DFT results

r2SCAN+rVV10 run on Ga2HgS3Cl2 [No. 38] finished: magnetic moment = 0.00 μB/formula unit
r²SCAN run on In2AsS [No. 123] finished: magnetic moment = 0.00 μB/formula unit
PBE+U run on NiNa2SiO4 [No. 7] (remark: other calculations of this phase find no net moment) finished: magnetic moment = 2.0 μB/formula unit
r²SCAN run on AuV2Ge [No. 2] finished: magnetic moment = 0.00 μB/formula unit
GGA-PBE run on KLiPt3Ga4 [P4/mmm] finished: magnetic moment = 0.00 μB/formula unit
r²SCAN run on Sn3Sc9C2 [No. 164] finished: magnetic moment = 3.33 μB/formula unit
HSE run on Al4NiCuRh6 [No. 139] (remark: another spin order may be lower) finished: magnetic moment = 1.79 μB/formula unit
GGA-PBE run on FeMoO4Cl [P4/nmm] finished: magnetic moment = 0.00 μB/formula unit
r²SCAN run on ReMnSi [P-62m] finished: magnetic moment = 0.00 μB/formula unit
r²SCAN run on HoPt [Pnma] (remark: 4f moments left out) finished: magnetic moment = 0.00 μB/formula unit
r2SCAN+rVV10 run on PtCo4Mo [No. 216] (remark: doubtful) finished: magnetic moment = 6.35 μB/formula unit
r2SCAN+rVV10 run on Pt2HfLu [No. 59] finished: magnetic moment = 0.00 μB/formula unit
r²SCAN run on RhFe7Mn4Si4 [No. 215] (remark: doubtful; another spin order may be lower) finished: magnetic moment = 13.01 μB/formula unit
LDA run on VK2Br6 [No. 12] finished: magnetic moment = 1.00 μB/formula unit
r²SCAN run on CrB2O6 [No. 62] finished: magnetic moment = 0.00 μB/formula unit
LDA (VWN) run on Co2PdFe [No. 123] finished: magnetic moment = 6.27 μB/formula unit
r2SCAN+rVV10 run on Ta2O7C [No. 15] finished: magnetic moment = 0.00 μB/formula unit
r2SCAN+U run on CrZnF6 [No. 148] finished: magnetic moment = 2.0 μB/formula unit
r²SCAN run on Fe5V4Ta [No. 123] finished: magnetic moment = 4.67 μB/formula unit
r²SCAN run on Nb2MnO7 [No. 15] finished: magnetic moment = 0.00 μB/formula unit
r²SCAN run on WTe3O12 [No. 148] finished: magnetic moment = 0.00 μB/formula unit
r²SCAN run on Ti2Na2Sb2O [No. 139] (remark: in its own antiferromagnetic order) finished: magnetic moment = 0.00 μB/formula unit
r2SCAN+rVV10 run on Cd7MoAs15Se [No. 1] finished: magnetic moment = 0.00 μB/formula unit
r2SCAN+U run on Cr3Sr5O12F [No. 4] finished: magnetic moment = 3.00 μB/formula unit